Computed values

crystal, space group, method, relative energy E_rel (reference: P-3m1 structure) [meV/atom]
SrAg2Te2, "C2/c, monoclinic", MACE-MPA-0 (machine-learned potential), 50.73